Computed values

Crystal; Space group; Case; Theory; Remark; Result
sulvanite-type copper vanadium telluride; -; vanadium-on-copper antisite, in the growth that favours it most; r2SCAN+rVV10 with HSE06 band edges; -; "E_f(q = +2, E_F = E_VBM) 1.26 eV; E_f(q = +1, E_F = E_VBM) 0.94 eV; E_f(q = 0, E_F = E_VBM) 1.37 eV; E_f(q = -1, E_F = E_VBM) 2.17 eV; E_f(q = -2, E_F = E_VBM) 3.22 eV"
Ag2Ga2Te3Se; C2; tellurium-on-selenium antisite, in the growth that favours it most; r2SCAN+rVV10 with HSE06 band edges; -; E_f(q = 0, E_F = E_VBM) -0.01 eV
ScAl7N8; Cm; aluminum vacancy, site 2a at 0.51 0 0.01, in the growth that favours it most; r2SCAN with HSE06 band edges; further charges may be stable; "E_f(q = +3, E_F = E_VBM) 3.59 eV; E_f(q = +2, E_F = E_VBM) 4.76 eV; E_f(q = +1, E_F = E_VBM) 6.21 eV; E_f(q = 0, E_F = E_VBM) 7.46 eV; E_f(q = -1, E_F = E_VBM) 8.98 eV; E_f(q = -2, E_F = E_VBM) 11.34 eV"
ZnIn2Se2S2; P1; zinc vacancy, in the growth that favours it most; r2SCAN+rVV10 with HSE06 band edges; further charges may be stable; "E_f(q = +4, E_F = E_VBM) 2.39 eV; E_f(q = +3, E_F = E_VBM) 1.88 eV; E_f(q = +2, E_F = E_VBM) 1.63 eV; E_f(q = +1, E_F = E_VBM) 2.10 eV; E_f(q = 0, E_F = E_VBM) 1.92 eV; E_f(q = -1, E_F = E_VBM) 2.56 eV"
Sr3W2O9; C2/c; interstitial oxygen, in the growth that favours it most; r2SCAN with HSE06 band edges; -; E_f(q = -2, E_F = E_VBM) 6.76 eV
ZnIn2Te3Se; P1; indium-on-zinc antisite, in the growth that favours it most; r2SCAN+rVV10 with HSE06 band edges; -; "E_f(q = +1, E_F = E_VBM) -0.83 eV; E_f(q = 0, E_F = E_VBM) 0.80 eV; E_f(q = -1, E_F = E_VBM) 2.65 eV"
Mo2SeS3; P3m1; nitrogen substitutional on selenium, in the growth that favours it most; r2SCAN+rVV10 with HSE06 band edges; -; "E_f(q = 0, E_F = E_VBM) 1.39 eV; E_f(q = -1, E_F = E_VBM) 1.68 eV"
cubic strontium titanate; Pm-3m; interstitial strontium, in the growth that favours it most; r2SCAN with HSE06 band edges; "further charges may be stable; The perfect crystal gains by a distortion that a defect or a carrier set off in another calculation, so it is probably unstable at 0 K, and these numbers are for the undistorted form"; "E_f(q = +2, E_F = E_VBM) -0.21 eV; E_f(q = +1, E_F = E_VBM) 3.12 eV; E_f(q = 0, E_F = E_VBM) 6.46 eV"
sodium thiosulfate (Na2S2O3); P2_1/c; hydrogen interstitial, in the growth that favours it most; r2SCAN with HSE06 band edges; -; "E_f(q = +1, E_F = E_VBM) -0.56 eV; E_f(q = 0, E_F = E_VBM) 1.25 eV; E_f(q = -1, E_F = E_VBM) 4.54 eV"
spinel Sn3N4; Fd-3m; C on N's site, in equilibrium with the phases into which the crystal would decompose; r2SCAN with HSE06 band edges; -; "E_f(q = +3, E_F = E_VBM) 1.64 eV; E_f(q = 0, E_F = E_VBM) 3.30 eV; E_f(q = -1, E_F = E_VBM) 4.56 eV"
RhSF; P3m1; nitrogen substitutional on sulfur, in the growth that favours it most; r2SCAN+rVV10 with HSE06 band edges; -; "E_f(q = +1, E_F = E_VBM) 1.54 eV; E_f(q = 0, E_F = E_VBM) 2.17 eV; E_f(q = -1, E_F = E_VBM) 3.75 eV"
Cu2InAlS4; I-42m; aluminum vacancy, in the growth that favours it most; r2SCAN with HSE06 band edges; -; E_f(q = -3, E_F = E_VBM) 5.08 eV
cristobalite-type boron arsenate; I-4; molybdenum substitutional on arsenic, in the growth that favours it most; r2SCAN with HSE06 band edges; -; "E_f(q = +1, E_F = E_VBM) -2.24 eV; E_f(q = 0, E_F = E_VBM) 1.66 eV; E_f(q = -1, E_F = E_VBM) 6.31 eV; E_f(q = -2, E_F = E_VBM) 11.97 eV"
BeSiP2; I-42d; Fe on Be's site, in the growth that favours it most; r2SCAN with HSE06 band edges; -; "E_f(q = +2, E_F = E_VBM) 0.89 eV; E_f(q = +1, E_F = E_VBM) 0.63 eV; E_f(q = 0, E_F = E_VBM) 1.09 eV; E_f(q = -1, E_F = E_VBM) 2.56 eV; E_f(q = -2, E_F = E_VBM) 5.35 eV"
KLi4NbO5; P-1; lithium vacancy, site 2i at 0.16 -0.0 0.38, in the growth that favours it most; r2SCAN with HSE06 band edges; further charges may be stable; "E_f(q = +1, E_F = E_VBM) 1.57 eV; E_f(q = 0, E_F = E_VBM) 1.28 eV; E_f(q = -1, E_F = E_VBM) 2.84 eV"
InNbO4; P2/c; Sn on In's site, in the growth that favours it most; r2SCAN with HSE06 band edges; -; E_f(q = +1, E_F = E_VBM) -3.38 eV
cubic indium oxide; -; carbon substitutional on oxygen, in the growth that favours it most; r2SCAN with HSE06 band edges; -; E_f(q = +4, E_F = E_VBM) -4.34 eV
lead titanate (PbTiO3); C2/c; nickel substitutional on titanium, site 4e at 0 0.7 0.25, in the growth that favours it most; r2SCAN with HSE06 band edges; further charges may be stable; "E_f(q = 0, E_F = E_VBM) 1.12 eV; E_f(q = -1, E_F = E_VBM) 2.68 eV"
MgCdZn2Se4; I-42m; indium substitutional on cadmium, in the growth that favours it most; r2SCAN+rVV10 with HSE06 band edges; further charges may be stable; "E_f(q = +1, E_F = E_VBM) -1.37 eV; E_f(q = -1, E_F = E_VBM) 3.80 eV"
Bi4In2S9; P-3c1; sulfur-on-indium antisite, in the growth that favours it most; r2SCAN+rVV10 with HSE06 band edges; -; "E_f(q = +1, E_F = E_VBM) 0.96 eV; E_f(q = 0, E_F = E_VBM) 1.61 eV; E_f(q = -1, E_F = E_VBM) 1.86 eV"
AlN; F-43m; interstitial Al, in the growth that favours it most; r2SCAN with HSE06 band edges; further charges may be stable; "E_f(q = +3, E_F = E_VBM) -3.19 eV; E_f(q = +2, E_F = E_VBM) 0.47 eV; E_f(q = +1, E_F = E_VBM) 4.66 eV; E_f(q = 0, E_F = E_VBM) 9.13 eV"
Cd4ZnS5; R3m; indium substitutional on cadmium, site 3a at 0 0 0.4, in the growth that favours it most; r2SCAN with HSE06 band edges; -; "E_f(q = +1, E_F = E_VBM) -1.70 eV; E_f(q = 0, E_F = E_VBM) 0.47 eV"
AgInP2Se6; P-31c; hydrogen interstitial, in the growth that favours it most; r2SCAN+rVV10 with HSE06 band edges; -; "E_f(q = +1, E_F = E_VBM) 0.68 eV; E_f(q = -1, E_F = E_VBM) 2.49 eV"
CaBi6V4O20; P-1; Pm on Ca's site, in the growth that favours it most; r2SCAN with HSE06 band edges; further charges may be stable; E_f(q = +1, E_F = E_VBM) -2.57 eV